Computed values

compound, space group, theory, density of states at the Fermi energy [per eV per atom]
Ag2GaTe3, No. 9, r2SCAN+rVV10, 0.49
Nb5Fe4Si4, I4/m, r2SCAN meta-GGA, 0.44
ZnMnAsO6, No. 163, r2SCAN+U, 0.42
RuIr3O8, No. 71, r2SCAN meta-GGA, 0.42
Ti6Sn5, No. 194, r2SCAN meta-GGA, 0.65
Nb5P4, No. 87, r2SCAN meta-GGA, 0.37
Sc2Ti4Cu3N3, No. 15, r2SCAN meta-GGA, 0.65
Sn3SeS2, No. 15, r2SCAN+rVV10, 0.002
CoNiCuGe, No. 216, r2SCAN meta-GGA, 0.32
La2CuZn3Ga4, No. 115, r2SCAN meta-GGA, 0.34
Sc2AgSn, Fm-3m, r2SCAN meta-GGA, 0.49
Pt7SnGe2, No. 139, r2SCAN meta-GGA, 0.33